DFT results

Tb2Mg3Ni3 (Cmmm) was studied in PBEsol (remark: 4f moments left out), where its net spin moment equals 0.00 Bohr magnetons per atom.